Computed values

r2SCAN meta-GGA run on Ir₂NiSe₄ [Fd3̄m] finished: Fermi-level DOS including spin-orbit effects = 0.56 per eV per atom
r2SCAN meta-GGA run on ZnAgCa₂F₈ [P1̄] finished: average Ag Bader charge = 1.27 e, average Ca Bader charge = 1.70 e, average Zn Bader charge = 1.52 e, average F Bader charge = -0.77 e
HSE06 hybrid DFT run on FeTl₂Cl₂F₂ [C2/m] finished: calculated direct band gap = 3.48 eV, calculated band gap including spin-orbit coupling = 3.23 eV
r2SCAN meta-GGA run on Ni₂₄Ca₉H₂₉ [Cmmm] finished: ρ = 5.23 g cm⁻³, decomposition energy ΔE_d (compound minus competing phases) = 31 meV per atom, cohesive energy = 3.54 eV per atom
HSE06 hybrid DFT run on SrVO2(SeO3)F [Pbca] finished: calculated bandgap energy = 4.49 eV
r2SCAN meta-GGA run on Zn₄AgBa₂Ge₃ [P4̄m2] finished: volume per atom = 21.8 Å^3/atom
r2SCAN+rVV10 run on NbTa₂Si [Ama2], +1% biaxial strain in the (010) plane finished: average DOS within approximately ±0.2 eV of the Fermi level = 1.001 states/eV per atom, energy difference ΔE with respect to the unstrained lattice = 2.887 meV per atom, average in-plane stress (σ_xx + σ_yy)/2 (tensile > 0) = 2.981 GPa
r2SCAN meta-GGA run on CoCaBN [P4/nmm] finished: V_zz at the N nucleus = -1.96 ×10²¹ V/m², η of the EFG at N = 0.00, size of the N NMR quadrupolar coupling C_Q = 0.969 MHz, frequency of the uppermost N NQR line = 0.727 MHz
r2SCAN meta-GGA run on RhRuLa₂B₂N₂ [P4̄m2] finished: lightness (L*) = 72, color coordinate a* = 1, b* = 7, chroma C* = 7
rev-vdW-DF2 run on HRhS₂ [Pmn2₁] finished: strong-absorption onset (α = 10 μm⁻¹) = 0.912 eV, reflectivity R(λ = 589 nm) = 34.48 %, refractive index at 589 nm = 3.255, optical constant k at λ = 589 nm = 1.329, refractive index at 193 nm = 1.691, optical constant k at λ = 193 nm = 1.188
r2SCAN+rVV10 run on K₃H₂At₃ [P1̄] finished: average K Bader charge = 0.82 e, average H Bader charge = -0.02 e, average At Bader charge = -0.81 e
r2SCAN+rVV10 run on InBO₃ (101̄1) [R3̄c] covered by Ir (111) [Fm3̄m] finished: d_min (film–substrate) = 2.10 Å, potential step due to the interface dipole = 0.795 eV